{"compound": "α-cristobalite SiO2", "space_group": "P43212", "method": "MACE-MPA-0 (machine-learned potential)", "cell volume V [Å³]": 186.1, "number of formula units Z": 4}
{"compound": "HfCuNiAl intermetallic", "space_group": "#186", "method": "HSE06", "cell volume V [Å³]": 117.8, "number of formula units Z": 2, "volume per atom [Å³]": 14.73}
{"compound": "W2Ru2Al11 intermetallic", "space_group": "#2", "method": "PBE", "cell volume V [Å³]": 231.2, "number of atoms in the cell": 15, "volume per atom [Å³]": 15.41}
{"compound": "In5AlAs3Sb3", "space_group": "#156", "method": "vdW-DF3-opt2", "cell volume V (12 atoms) [Å³]": 373.9}
{"compound": "C2Si3", "space_group": "#44", "method": "r2SCAN", "cell volume V (Z = 4) [Å³]": 237.1}
{"compound": "scandium niobium cobalt antimonide ScNbCo2Sb2", "space_group": "#31", "method": "r2SCAN", "cell volume V (12 atoms) [Å³]": 213.8, "volume per atom [Å³]": 17.82}
{"compound": "ilmenite MgTiO3", "method": "PBEsol, at 300 K with vibrations, on the crystal relaxed again in that", "cell volume V (hexagonal axes, 30 atoms) [Å³]": 310.2}
{"compound": "rubidium lanthanum zinc telluride RbLaZnTe3", "space_group": "#12", "method": "r2SCAN", "cell volume V (Z = 4) [Å³]": 905.8, "volume per atom [Å³]": 37.74}
{"compound": "H2SO4", "space_group": "#15", "method": "r²SCAN+D3(BJ)", "remark": "doubtful", "cell volume V [Å³]": 295.4, "number of formula units Z": 4, "volume per atom [Å³]": 10.55}
{"compound": "niobium tungsten silicide NbW3Si8", "space_group": "#47", "method": "PBEsol", "cell volume V [Å³]": 163.3, "number of atoms in the cell": 12, "volume per atom [Å³]": 13.61}
{"compound": "cadmium osmium fluoride CdOsF6", "space_group": "#148", "method": "SevenNet-0 (machine-learned potential)", "cell volume V (hexagonal axes, 24 atoms) [Å³]": 368.8}
{"compound": "scandium indium gallium oxide ScIn2GaO6", "space_group": "#146", "method": "PBEsol", "cell volume V (hexagonal axes) [Å³]": 352.6, "number of atoms in the cell": 30}
{"compound": "strontium vanadium oxide Sr8V6O19", "space_group": "#5", "method": "r²SCAN+U", "cell volume V (66 atoms) [Å³]": 845.5}
{"compound": "PbSi4C5", "space_group": "#160", "method": "PBEsol", "cell volume V (hexagonal axes) [Å³]": 351.3, "number of atoms in the cell": 30}
{"compound": "LiSbTe2", "space_group": "#99", "method": "BEEF-vdW", "cell volume V (4 atoms) [Å³]": 122.5, "volume per atom [Å³]": 30.63}
{"compound": "InGaNAs", "space_group": "P3m1", "method": "MACE-MPA-0 (machine-learned potential)", "cell volume V [Å³]": 78.08, "number of formula units Z": 1}
{"compound": "B1 InN", "method": "PBE", "cell volume V (8 atoms) [Å³]": 106.7}
{"compound": "α-Ta", "method": "r2SCAN", "cell volume V [Å³]": 36.10, "number of atoms in the cell": 2}
{"compound": "hafnium manganese oxide HfMn2O3", "space_group": "#190", "method": "SOGGA11", "cell volume V [Å³]": 136.7, "number of formula units Z": 2, "volume per atom [Å³]": 11.39}
{"compound": "PtNiCu2 intermetallic", "space_group": "#166", "method": "EAM (force field)", "cell volume V (hexagonal axes, 12 atoms) [Å³]": 145.2}
{"compound": "Lu5NiPb3", "space_group": "P63/mcm", "method": "r²SCAN+rVV10", "cell volume V [Å³]": 442.1, "number of formula units Z": 2, "volume per atom [Å³]": 24.56}
{"compound": "lead indium fluoride PbInF4", "space_group": "#2", "method": "r2SCAN", "cell volume V (Z = 2) [Å³]": 204.5}
{"compound": "Pd4As3Se5", "space_group": "#146", "method": "r2SCAN", "cell volume V (hexagonal axes) [Å³]": 703.8, "number of formula units Z": 3}
{"compound": "magnesium zirconium antimonide MgZrSb", "space_group": "#139", "method": "r2SCAN", "cell volume V (Z = 4) [Å³]": 282.2}